1. Ca2P2O7 (C2/m): HSE06 hybrid DFT calculated Eg 7.2 eV; vs experimental value: Ca2P2O7 (phase not stated): optical gap = 8.3 eV
2. V-Rh-Ir compound VRhIr₄ (Cmmm): r2SCAN meta-GGA volume per atom 14 Å³/atom
3. calcium titanium tin oxide (CaTi₂SnO₆) (Amm2): r2SCAN meta-GGA frequency of the most intense IR-active phonon 309 1/cm, infrared intensity IIR of the strongest IR-active phonon 2972 km/mol, total integrated IR intensity 12706 km/mol, ωLO,max 891 1/cm
4. lutetium nickel silicide (LuNiSi₃) (Cmmm): r²SCAN+D4 volume per atom 15 Å³/atom
5. PbHSe (P2₁/c): r²SCAN+rVV10 hole DOS effective mass 1.9 mₑ, valence band effective density of states Nv at room temperature 6.5e+19 cm^-3, E(VB) − E(VB−1) 0.27 eV
6. NaCd4As3 (R-3m): r2SCAN meta-GGA formation enthalpy -0.3 eV atom⁻¹
7. Fm-3m Cu(111) on Cmcm La3TaO7(001), fit 2: r²SCAN+rVV10 (remark: this method failed a lab check: work of separation) separation work 0.872 J/m²
8. Rb₂CrCl₄F₂ (Fmmm): r²SCAN + spin-orbit coupling orbital magnetic moment of chromium with spins along the b axis -0.037 μB
9. Ti-Nb-Mo-Zn compound TiNbMoZn (P4mm): DFT (PBEsol) electronic density of states near the Fermi level (within about 0.2 eV) 0.836 states/eV per atom, avg. Fermi velocity vF 2.801 10⁵ m/s, Hill-averaged shear modulus GH 55.66 GPa, Hill-averaged Young's modulus 150.2 GPa, elastic constant C11 261.3 GPa, elastic constant C12 143.8 GPa
10. ordered CuGa₀.₅Al₁.₅ (P4̄m2): r2SCAN meta-GGA (remark: metallic, and in good metals electrons carry most of the heat) electronic thermal conductivity κe at room temperature estimated using the Wiedemann-Franz law 150 W/m-K, B/G ratio 1.82, longitudinal wave velocity 6.10 km s⁻¹, sound velocity vT (shear mode) 3.43 km s⁻¹, mean sound velocity vm 3.82 km s⁻¹, characteristic Debye temperature Θ 454 K, κph,min 1.2 W/m-K
11. B3 BeSe, Ga substituting for Be, in the growth that favours it most: r²SCAN with HSE06 band edges (remark: further charges may be stable) defect formation energy of the +1 charge state for EF at the valence band edge -1.01 eV, defect formation energy of the -1 charge state for EF at the valence band edge 5.30 eV
12. Fe-Co-Pt compound Fe₆CoPt (Pm3̄), (321) facet: r2SCAN meta-GGA electron work function 4.2 eV